Calculated properties

the GdMn4Al8(110) surface (I4/mmm) (top layer 2 Al, then 2 Al and 2 Mn and, on the other side, top layer GdMn2, then 2 Al) was studied in DFT (r2SCAN), where its mean E_surf equals 1.71 J/m² and its mean direction-averaged surface stress (tensile positive) equals 0.6 N/m.